NaC$_{6}$O$_{2}$Br$_{4}$ (P2$_{1}$/c, #14) by HSE06 -> sizes of the largest moments within atomic spheres (O) 0.11 μB
Ni$_{3}$Cr$_{10}$O$_{18}$ (P$\bar{3}$, #147) by HSE06 -> sizes of the largest moments within atomic spheres (Cr) 2.45 μB, sizes of the largest moments within atomic spheres (Ni) 1.69 μB, sizes of the largest moments within atomic spheres (O) 0.13 μB
Mn$_{2}$F$_{7}$ (C2/c, #15) by HSE06 -> sizes of the largest moments within atomic spheres (Mn) 2.85 μB
CeBiOSe2 (P4/nmm) by HSE06 -> sizes of the largest moments within atomic spheres (Ce) 0.93 μB
Cs2MnP4O12 (P21/c) by HSE06 -> sizes of the largest moments within atomic spheres (Mn) 4.33 μB
Zr2TiNi4Sb4 (Pm) by HSE06 -> sizes of the largest moments within atomic spheres (Ti) 0.67 μB, sizes of the largest moments within atomic spheres (Ni) 0.20 μB
Cs$_{2}$MgNiCl$_{6}$ (P$\bar{3}$m1, #164) by HSE06 -> sizes of the largest moments within atomic spheres (Ni) 1.69 μB
CrXeF$_{6}$ (P2$_{1}$/c, #14) by HSE06 -> sizes of the largest moments within atomic spheres (Cr) 1.57 μB